1. Sr6ZnIr2O12 [C2/m]: r2SCAN meta-GGA elastic tensor component C46 0.2 GPa